We ran DFT-HSE06 on As2OSr4 in I4mm, No. 107 (remark: doubtful: it includes the strain energy of another functional's geometry) and found that its energy of formation is -1.74 eV per atom.

We ran DFT-r2SCAN on AgCa2Pd3Sn4 in P-4m2, No. 115 and found that its Poisson ratio is 0.42, its density is 7.18 g/cm³ and its hydrostatic bulk modulus is 78.1 GPa.

We ran DFT-r2SCAN on AlCLaY2 in P4/mmm, No. 123 and found that its band centre from the Fermi level (filled shells, Al 3p) is -0.95 eV, its electrons per atom (filled shells, C 2p) is 3.3 and its band centre from the Fermi level (filled shells, C 2p) is -1.84 eV.

When Au2SiTe3 in Cmc21, No. 36 is calculated with r2SCAN+D3(BJ) (remark: without LO-TO splitting), the top optical phonon is 373 cm⁻¹.

We ran DFT-r2SCAN on the 57Fe Mössbauer spectrum of ScHf3Fe4 in R-3m and found that its mean isomer shift against α-iron is -0.15 mm/s.

When CuTi2 in I4/mmm, No. 139 is calculated with DFT-r2SCAN, the states at the Fermi level per eV per atom of its element (Ti 3d) is 0.38 and the states at the Fermi level per eV per atom of its element (Cu 3d) is 0.059.

We ran DFT-r2SCAN on BIr3Mg3Ni2 in P-62m, No. 189 and found that its mean Bader charge (Mg) is 1.62 e, its mean Bader charge (Ni) is -0.69 e, its mean Bader charge (Ir) is -1.20 e and its mean Bader charge (B) is 0.12 e.

When CCo2GaLa in Cmcm, No. 63 is calculated with r2SCAN+SOC, the orbital moments (spins along b, La) is -0.002 μB, the orbital moments (spins along b, Co) is 0.056 μB, the orbital moments (spins along a, La) is -0.001 μB and the orbital moments (spins along a, Co) is 0.043 μB.